r2SCAN+rVV10 gives orthorhombic CsTbCdSe$_3$ (Cmcm) (remark: 4f levels left out) a computed band gap of 2.61 eV. In the lab, it shows a band gap of 2.67 eV (single crystal, (010) face). HSE06 gives monoclinic La$_2$MnGaO$_6$ (P2$_1$/c) a computed band gap of 2.45 eV.